First-principles data

We ran r2SCAN+rVV10 on InAs(110) covered by Na2Se(111) and found that its separation work is 0.332 J/m^2, its shortest distance across the interface is 2.75 Å and its dipole-induced potential shift at the interface is -1.63 eV.
When ZnSe(110) covered by VN(100), fit 2 is calculated with r2SCAN+rVV10 (remark: this method failed a lab check: work of separation), the separation work is 0.518 J/m^2.
We ran r2SCAN+rVV10 on Ir(111) covered by TaSe3(10-1) and found that its separation work is 1.07 J/m^2, its shortest distance across the interface is 2.35 Å and its ΔΦ (TaSe3 relative to Ir) is -0.363 eV.
When FeB(110) covered by Hf3AlN(001) is calculated with r2SCAN+rVV10, the separation work is 3.89 J/m^2, the shortest distance across the interface is 2.15 Å and the ΔΦ (Hf3AlN relative to FeB) is -0.866 eV.
We ran r2SCAN+rVV10 on BiSe2(100) covered by Th(110) (remark: this method failed a lab check: work of separation) and found that its separation work is 2.97 J/m^2.
We ran r2SCAN+rVV10 on the Pd(111)/Ti-terminated PbTiO3(100) interface (remark: this method failed a lab check: a work of adhesion's change between two substrates) and found that its ideal work of separation (W_sep) is 1.36 J/m^2, its min(W_sep, 2γ_metal) is 1.36 J/m^2 and its angle of contact is 106 °.
We ran r2SCAN+rVV10 on Immm Nb3B4(001) on Pm-3m VIr3(110) and found that its separation work is 5.11 J/m^2, its shortest distance across the interface is 2.38 Å and its ΔΦ (Nb3B4 relative to VIr3) is -0.610 eV.
We ran r2SCAN+rVV10 on the Zn(0001)/Sr-terminated SrVO3(001) interface and found that its ideal work of separation (W_sep) is 0.80 J/m^2, its min(W_sep, 2γ_metal) is 0.80 J/m^2, its angle of contact is 68 ° and its equilibrium interface separation deq is 2.87 Å.
When RbBr(100) covered by NiAl(110) is calculated with r2SCAN+rVV10 (remark: this method failed a lab check: work of separation), the separation work is 0.290 J/m^2.
We ran r2SCAN+rVV10 on InGaSb2(100) [zincblende (110)] covered by GaSb(110), fit 3 and found that its separation work is 0.79 J/m^2, its minimum film–substrate interatomic distance is 2.48 Å and its dipole-induced energy shift at the interface is 0.01 eV.
When the Pt(111)/LaAlO3(11−20) interface is calculated with r2SCAN+rVV10 (remark: this method failed a lab check: a work of adhesion's change between two substrates), the ideal work of separation (W_sep) is 1.37 J/m^2, the min(W_sep, 2γ_metal) is 1.37 J/m^2 and the angle of contact is 110 °.
We ran r2SCAN+rVV10 on InGaSb2(001) [zincblende (100)] covered by As2Te3(201) and found that its separation work is 0.42 J/m^2, its shortest distance across the interface is 2.71 Å and its dipole-induced potential shift at the interface is 0.21 eV.
We ran r2SCAN+rVV10 on BaO2(001) covered by ZnGeP2(100) and found that its separation work is 1.30 J/m^2, its shortest distance across the interface is 1.50 Å and its dipole-induced potential shift at the interface is -0.646 eV.
When GeSe(100) covered by Dy(10-10), fit 3 is calculated with r2SCAN+rVV10 (remark: this method failed a lab check: work of separation), the separation work is 2.29 J/m^2.
We ran r2SCAN+rVV10 on SnSe(100) [Pnma] covered by RbNdO2(0001) and found that its separation work is 0.246 J/m^2, its shortest distance across the interface is 3.65 Å and its dipole-induced potential shift at the interface is -1.91 eV.
We ran r2SCAN+rVV10 on InGaO3(0001) covered by K2SnCl6(111) and found that its separation work is 0.28 J/m^2, its shortest distance across the interface is 2.90 Å and its dipole-induced potential shift at the interface is -0.57 eV.
When MoP(10-10) covered by ThIr5(10-10) is calculated with r2SCAN+rVV10, the separation work is 3.80 J/m^2, the shortest distance across the interface is 2.25 Å and the ΔΦ (ThIr5 relative to MoP) is -1.97 eV.
We ran r2SCAN+rVV10 on Ge2Sb2Te5(0001) covered by hexagonal BN(0001) and found that its separation work is 0.291 J/m^2, its shortest distance across the interface is 3.66 Å and its dipole-induced potential shift at the interface is -0.235 eV.
When tetragonal HfO2(001) covered by Rb2HgO2(001) is calculated with r2SCAN+rVV10, the separation work is 0.22 J/m^2, the shortest distance across the interface is 3.01 Å and the dipole-induced potential shift at the interface is -0.82 eV.
When W5Si3(110) covered by Pt2Ge(10-10) is calculated with r2SCAN+rVV10, the separation work is 4.24 J/m^2, the shortest distance across the interface is 2.34 Å and the ΔΦ (Pt2Ge relative to W5Si3) is 0.435 eV.
When Ba2OTe(001) covered by VP(10-10) is calculated with r2SCAN+rVV10 (remark: this method failed a lab check: work of separation), the separation work is 0.431 J/m^2.
When CrB4(100) covered by Sn(100) is calculated with r2SCAN+rVV10, the separation work is 3.24 J/m^2, the shortest distance across the interface is 2.41 Å and the ΔΦ (Sn relative to CrB4) is 0.288 eV.
When the Ir(111)/NbO(110) interface is calculated with r2SCAN+rVV10 (remark: this method failed its lab check), the ideal work of separation (W_sep) is 3.73 J/m^2, the min(W_sep, 2γ_metal) is 3.73 J/m^2 and the angle of contact is 74 °.
We ran r2SCAN+rVV10 on the Ag(111)/MoC(10−10) interface and found that its ideal work of separation (W_sep) is 2.34 J/m^2, its min(W_sep, 2γ_metal) is 2.34 J/m^2, its angle of contact is 27 ° and its equilibrium interface separation deq is 2.03 Å.
We ran r2SCAN+rVV10 on the Ir(001)/Ta2O5(111) interface (remark: this method failed a lab check: a work of adhesion's change between two substrates) and found that its ideal work of separation (W_sep) is 1.27 J/m^2, its min(W_sep, 2γ_metal) is 1.27 J/m^2 and its angle of contact is 130 °.
When Ba(110) on Ta2Si(112) (CuAl2 structure) is calculated with r2SCAN+rVV10, the ideal work of separation (W_sep) is 1.97 J/m^2, the angle of contact is 0 ° and the equilibrium interface separation deq is 2.33 Å.
When Pm-3m PbTiO3(110) on F-43m AlP(110), fit 2 is calculated with r2SCAN+rVV10, the separation work is 2.07 J/m^2, the shortest distance across the interface is 1.79 Å and the dipole-induced potential shift at the interface is -1.83 eV.
We ran r2SCAN+rVV10 on AgAlSe2(110) covered by CaCd2P2(10-11), fit 2 and found that its separation work is 0.508 J/m^2, its shortest distance across the interface is 2.41 Å and its dipole-induced potential shift at the interface is -1.23 eV.
We ran r2SCAN+rVV10 on CdZnTe2(100) [zincblende (110)] covered by XeF2(110) and found that its separation work is 0.20 J/m^2, its shortest distance across the interface is 2.46 Å and its dipole-induced potential shift at the interface is -0.46 eV.
We ran r2SCAN+rVV10 on Sr3SnO(100) covered by MgAu(100) and found that its separation work is 1.92 J/m^2, its shortest distance across the interface is 2.69 Å and its ΔΦ (MgAu relative to Sr3SnO) is 1.85 eV.
We ran r2SCAN+rVV10 on F-43m SiGe(110) on Pnma YScO3(100) and found that its separation work is 1.86 J/m^2, its shortest distance across the interface is 1.71 Å and its dipole-induced potential shift at the interface is 1.90 eV.
When SrS(100) covered by NbAs2(10-1) is calculated with r2SCAN+rVV10 (remark: this method failed a lab check: work of separation), the separation work is 0.455 J/m^2.